- Zr2Pt2GaSb (I-42d): DFT-r2SCAN shear modulus 65.0 GPa, Young's modulus 170 GPa, Poisson ratio 0.31, density 10.2 g/cm³, hydrostatic bulk modulus 146 GPa, universal anisotropy index 0.14
- NaBa2B17C (Cm): DFT-r2SCAN shear modulus 129 GPa, Young's modulus 301 GPa
- Mg2AlCr3S8 (R-3m): DFT-r2SCAN shear modulus 37 GPa, Young's modulus 98 GPa
- ZrRu4Sn3 (I4/mmm): DFT-r2SCAN shear modulus 86.2 GPa, Young's modulus 226 GPa, Poisson ratio 0.31, density 10.7 g/cm³, hydrostatic bulk modulus 200 GPa, universal anisotropy index 0.05